| compound | method | heat of formation [eV/atom] |
|---|---|---|
| half-Heusler TiCoSn | RPBE | -0.28 |